Calculated properties

OFR2 predicts that Ba2AsTaO6 (No. 225) has a unit-cell volume (40 atoms) of 564.6 Å³ and a volume per atom of 14.12 Å³. B3LYP gives Ba8Sn4S15 (No. 29) a cell volume V (216 atoms) of 6776 Å³ and a volume per atom of 31.37 Å³. PBE+U gives Gd2Ni3In9 (No. 63) a unit-cell volume of 1188 Å³ and a number of atoms in the cell of 56. r2SCANh gives NaBa31Ti7PN32 (No. 1) a volume of the conventional unit cell (Z = 1) of 1510 Å³ and a volume per atom of 20.97 Å³.